Calculated properties

r²SCAN+rVV10 with HSE06 band edges predicts that interstitial S in SbPS4 (space group P-1, triclinic) (at the chemical potential limit most favorable to the defect) has a formation energy with Fermi level at valence band top (charge +2) of -0.44 eV, a formation energy with Fermi level at valence band top (charge +1) of 0.26 eV, a formation energy with Fermi level at valence band top (charge 0) of 0.98 eV, a formation energy with Fermi level at valence band top (charge -1) of 3.17 eV and a formation energy with Fermi level at valence band top (charge -2) of 4.59 eV.

r²SCAN+rVV10 with HSE06 band edges gives interstitial Cd in MgCd3Se4 (space group P-43m) (in the growth that favours it most) (remark: further charges may be stable) a formation energy with Fermi level at valence band top (charge 0) of 2.67 eV.

r²SCAN+rVV10 with HSE06 band edges predicts that Zn substituting for In in zinc blende InP (at the chemical potential limit most favorable to the defect) has a formation energy with Fermi level at valence band top (charge 0) of 0.96 eV and a formation energy with Fermi level at valence band top (charge -1) of 1.01 eV.

r²SCAN+rVV10 with HSE06 band edges predicts that N substituting for O in Pb2Ti3O8 (space group C2/m, monoclinic) (most favourable growth environment for this defect, position 4i, (x, y, z) = (0.09, 0, 0.4)) (remark: further charges may be stable) has a formation energy with Fermi level at valence band top (charge +1) of 2.41 eV and a formation energy with Fermi level at valence band top (charge -1) of 3.27 eV.

r²SCAN+rVV10 with HSE06 band edges gives N substituting for Se in InGeSe (space group R-3m, rhombohedral) (at the chemical potential limit most favorable to the defect) a formation energy with Fermi level at valence band top (charge 0) of 2.44 eV and a formation energy with Fermi level at valence band top (charge -1) of 2.46 eV.

r²SCAN with HSE06 band edges predicts that Mg substituting for La in LaTa3O9 (space group C2/m, monoclinic) (at the chemical potential limit most favorable to the defect) (remark: further charges may be stable) has a formation energy with Fermi level at valence band top (charge +1) of 2.23 eV and a formation energy with Fermi level at valence band top (charge -1) of 3.76 eV.

r²SCAN with HSE06 band edges gives Cl substituting for O in ZnO (space group F-43m, cubic) (at the chemical potential limit most favorable to the defect) (remark: further charges may be stable) a formation energy with Fermi level at valence band top (charge +1) of -1.44 eV.

r²SCAN+rVV10 with HSE06 band edges predicts that F substituting for Se in ordered GeSe0.25S0.75 (space group P-1, triclinic) (at the chemical potential limit most favorable to the defect) (remark: further charges may be stable) has a formation energy with Fermi level at valence band top (charge +1) of 0.42 eV, a formation energy with Fermi level at valence band top (charge 0) of 1.51 eV and a formation energy with Fermi level at valence band top (charge -1) of 2.59 eV.

r²SCAN+rVV10 with HSE06 band edges gives Se vacancy in Ge3As2Se6 (space group R-3m) (site 6c at 0 0 0.19, in the growth that favours it most) (remark: further charges may be stable) a formation energy with Fermi level at valence band top (charge +2) of 0.33 eV, a formation energy with Fermi level at valence band top (charge +1) of 0.56 eV and a formation energy with Fermi level at valence band top (charge 0) of 0.39 eV.

r²SCAN with HSE06 band edges predicts that Cd substituting for Ga in zinc blende GaAs (space group F-43m, cubic) (at the chemical potential limit most favorable to the defect) has a formation energy with Fermi level at valence band top (charge 0) of 0.98 eV and a formation energy with Fermi level at valence band top (charge -1) of 1.01 eV.

r²SCAN with HSE06 band edges gives interstitial As in NbO(AsO4) (space group P4/n, tetragonal) (at the chemical potential limit most favorable to the defect) (remark: further charges may be stable) a formation energy with Fermi level at valence band top (charge +5) of -9.62 eV, a formation energy with Fermi level at valence band top (charge +4) of -6.54 eV, a formation energy with Fermi level at valence band top (charge +3) of -4.84 eV and a formation energy with Fermi level at valence band top (charge +1) of 2.19 eV.

r²SCAN+rVV10 with HSE06 band edges gives a S-site vacancy in Mg3Se2S (space group Cc, monoclinic) (at the chemical potential limit most favorable to the defect) a formation energy with Fermi level at valence band top (charge +2) of -2.36 eV, a formation energy with Fermi level at valence band top (charge +1) of -0.49 eV, a formation energy with Fermi level at valence band top (charge 0) of 1.46 eV, a formation energy with Fermi level at valence band top (charge -1) of 5.35 eV and a formation energy with Fermi level at valence band top (charge -2) of 9.96 eV.

r²SCAN+rVV10 with HSE06 band edges gives Nb substituting for Th in ThNI (space group P4/nmm, tetragonal) (at the chemical potential limit most favorable to the defect) a formation energy with Fermi level at valence band top (charge +1) of -0.04 eV, a formation energy with Fermi level at valence band top (charge 0) of 1.77 eV, a formation energy with Fermi level at valence band top (charge -1) of 5.04 eV, a formation energy with Fermi level at valence band top (charge -2) of 8.77 eV and a formation energy with Fermi level at valence band top (charge -3) of 13.07 eV.

r²SCAN+rVV10 with HSE06 band edges predicts that P on S's site in β-HgS (space group F-43m) (in the growth that favours it most) (remark: further charges may be stable) has a formation energy with Fermi level at valence band top (charge +2) of 0.89 eV, a formation energy with Fermi level at valence band top (charge +1) of 1.07 eV and a formation energy with Fermi level at valence band top (charge -1) of 1.67 eV.

r²SCAN with HSE06 band edges predicts that Y on Th's site in ThOSe (space group P4/nmm) (in the growth that favours it most) has a formation energy with Fermi level at valence band top (charge 0) of 0.73 eV and a formation energy with Fermi level at valence band top (charge -1) of 0.74 eV.

r²SCAN+rVV10 with HSE06 band edges gives interstitial Mo in α-MoO3 (space group Pnma) (in equilibrium with the phases into which the crystal would decompose) (remark: further charges may be stable) a formation energy with Fermi level at valence band top (charge +6) of -6.64 eV, a formation energy with Fermi level at valence band top (charge +5) of -5.43 eV, a formation energy with Fermi level at valence band top (charge +4) of -3.82 eV, a formation energy with Fermi level at valence band top (charge +3) of -2.02 eV, a formation energy with Fermi level at valence band top (charge +2) of 0.12 eV and a formation energy with Fermi level at valence band top (charge +1) of 2.15 eV.

r²SCAN with HSE06 band edges predicts that C substituting for O in trigonal YOF (at the chemical potential limit most favorable to the defect) (remark: further charges may be stable) has a formation energy with Fermi level at valence band top (charge +4) of -7.98 eV, a formation energy with Fermi level at valence band top (charge +3) of -5.15 eV, a formation energy with Fermi level at valence band top (charge +2) of -2.66 eV, a formation energy with Fermi level at valence band top (charge 0) of 4.02 eV and a formation energy with Fermi level at valence band top (charge -1) of 7.59 eV.

r²SCAN+rVV10 with HSE06 band edges predicts that a Te-site vacancy in Sn2TeSe6 (space group C2/m, monoclinic) (at the chemical potential limit most favorable to the defect) has a formation energy with Fermi level at valence band top (charge +2) of 1.54 eV, a formation energy with Fermi level at valence band top (charge +1) of 1.52 eV, a formation energy with Fermi level at valence band top (charge 0) of 1.44 eV, a formation energy with Fermi level at valence band top (charge -2) of 2.78 eV and a formation energy with Fermi level at valence band top (charge -3) of 4.00 eV.

r²SCAN with HSE06 band edges predicts that S substituting for Cl in La(CN2)Cl (space group P2_1/m, monoclinic) (in equilibrium with the competing phases the host would decompose into) has a formation energy with Fermi level at valence band top (charge +1) of 1.95 eV, a formation energy with Fermi level at valence band top (charge 0) of 2.50 eV and a formation energy with Fermi level at valence band top (charge -1) of 3.55 eV.

r²SCAN with HSE06 band edges gives P substituting for Si in andalusite (Al2SiO5) (at the chemical potential limit most favorable to the defect) a formation energy with Fermi level at valence band top (charge +1) of -3.25 eV and a formation energy with Fermi level at valence band top (charge -1) of 7.94 eV.

r²SCAN+rVV10 with HSE06 band edges gives As substituting for Si in SiSe2 (space group I4/mcm, tetragonal) (at the chemical potential limit most favorable to the defect) a formation energy with Fermi level at valence band top (charge +1) of 0.54 eV, a formation energy with Fermi level at valence band top (charge 0) of 1.06 eV and a formation energy with Fermi level at valence band top (charge -1) of 2.44 eV.

r²SCAN+rVV10 with HSE06 band edges predicts that N substituting for Te in Rb5LiO2Te (space group P4/mmm, tetragonal) (at the chemical potential limit most favorable to the defect) (remark: further charges may be stable) has a formation energy with Fermi level at valence band top (charge +1) of 2.15 eV and a formation energy with Fermi level at valence band top (charge 0) of 3.03 eV.

r²SCAN with HSE06 band edges gives a S-site vacancy in Hg2CdZnS4 (space group I-42m, tetragonal) (at the chemical potential limit most favorable to the defect) (remark: further charges may be stable) a formation energy with Fermi level at valence band top (charge +2) of -0.40 eV and a formation energy with Fermi level at valence band top (charge 0) of 1.27 eV.

r²SCAN with HSE06 band edges gives F substituting for O in LiVO2(TeO3) (space group P2_12_12_1, orthorhombic) (4a position (0.18, 0.68, 0.08), optimal growth conditions for forming this defect) (remark: further charges may be stable) a formation energy with Fermi level at valence band top (charge +1) of -1.77 eV.

r²SCAN+rVV10 with HSE06 band edges gives Ag on the Sn site in Ag2SnTeSe2 (space group Cmc2_1, orthorhombic) (at the chemical potential limit most favorable to the defect) (remark: further charges may be stable) a formation energy with Fermi level at valence band top (charge +1) of 1.99 eV, a formation energy with Fermi level at valence band top (charge 0) of 1.57 eV, a formation energy with Fermi level at valence band top (charge -2) of 2.23 eV and a formation energy with Fermi level at valence band top (charge -3) of 3.51 eV.

r²SCAN with HSE06 band edges gives F substituting for O in Ba2Y2O5 (space group C2/m, monoclinic) (2a position (0, 0, 0), optimal growth conditions for forming this defect) (remark: further charges may be stable) a formation energy with Fermi level at valence band top (charge +1) of -3.20 eV and a formation energy with Fermi level at valence band top (charge 0) of 1.12 eV.

r²SCAN with HSE06 band edges predicts that a Mo-site vacancy in LiInMo3O8 (space group P3m1, trigonal) (at the chemical potential limit most favorable to the defect) has a formation energy with Fermi level at valence band top (charge +2) of 0.29 eV, a formation energy with Fermi level at valence band top (charge +1) of 1.06 eV, a formation energy with Fermi level at valence band top (charge 0) of 2.09 eV, a formation energy with Fermi level at valence band top (charge -1) of 3.67 eV and a formation energy with Fermi level at valence band top (charge -2) of 5.58 eV.

r²SCAN with HSE06 band edges gives Si substituting for Ga in defect chalcopyrite ZnGa2S4 (2c position, (x, y, z) = (0, 0.5, 0.25), growth chemical potentials minimizing the defect's E_form) (remark: further charges may be stable) a formation energy with Fermi level at valence band top (charge +1) of -1.55 eV and a formation energy with Fermi level at valence band top (charge -1) of 5.22 eV.

r²SCAN with HSE06 band edges gives Cl substituting for O in ordered Mg0.5Zn0.5O (space group R-3m, rhombohedral) (at the chemical potential limit most favorable to the defect) a formation energy with Fermi level at valence band top (charge +1) of -0.35 eV and a formation energy with Fermi level at valence band top (charge 0) of 4.10 eV.

r²SCAN with HSE06 band edges gives a Cu interstitial in BeTe (space group F-43m, cubic) (at the chemical potential limit most favorable to the defect) (remark: further charges may be stable) a formation energy with Fermi level at valence band top (charge +1) of 0.67 eV and a formation energy with Fermi level at valence band top (charge -1) of 5.16 eV.

r²SCAN with HSE06 band edges gives interstitial H in LiMg2RuH7 (space group P6_3/mmc, hexagonal) (in equilibrium with the competing phases the host would decompose into) a formation energy with Fermi level at valence band top (charge +1) of -1.55 eV and a formation energy with Fermi level at valence band top (charge -1) of 4.54 eV.

r²SCAN with HSE06 band edges gives a Zn-site vacancy in 4H-ZnS (2b site (1/3, 2/3, 0.25), under the growth conditions most favorable for the defect) (remark: further charges may be stable) a formation energy with Fermi level at valence band top (charge +4) of 2.28 eV, a formation energy with Fermi level at valence band top (charge +3) of 1.78 eV, a formation energy with Fermi level at valence band top (charge +2) of 1.67 eV, a formation energy with Fermi level at valence band top (charge +1) of 2.64 eV, a formation energy with Fermi level at valence band top (charge 0) of 2.80 eV and a formation energy with Fermi level at valence band top (charge -1) of 3.30 eV.